Calculated properties

LuLa3 in I4/mmm, no. 139 (temperature: 300) was studied in self-consistent phonons (a learned potential corrected by PBEsol, on DFT's structure as the potential relaxed it when warm), where its static frequency of the softest superlattice mode at 300 K from SCPH using an interatomic potential corrected to PBEsol equals 15 cm⁻¹, its static frequency of the softest cell-doubling phonon at 300 K (SCPH, PBEsol-corrected potential) equals 28 cm⁻¹, its lowest optical phonon frequency at Γ in the static limit at 300 K from SCPH with a PBEsol-corrected interatomic potential equals 63 cm⁻¹, its anharmonicity measure σ at 300 K (SCPH, PBEsol-corrected potential) equals 0.25, its V_atom (300 K, SCPH, PBEsol-corrected machine-learned force field) equals 32.69 Å³ per atom and its vibrational Helmholtz free energy F_vib at T = 300 K from SCPH calculations with a PBEsol-corrected interatomic potential equals -92.9 meV atom⁻¹.

A sheet of 1T-TaS2 (2L) was studied in PBE+D3(BJ), where its cleavage energy E_cl equals 0.61 J m-2.

Within MACE-MPA-0+D3(BJ) (machine-learned potential), ZnGeN2 in R3m is found to have a bulk modulus of 153 GPa.

HgBr in I4/mmm was studied in r2SCAN+rVV10, where its computed lowest direct bandgap equals 2.89 eV.